DFT results

Crystal, Symmetry, Method, Unit cell volume (Z = 1) [Å³], Volume per atom [Å³]
Ba3SrZn3Cl14, P31m, r²SCAN, 540.0, 25.72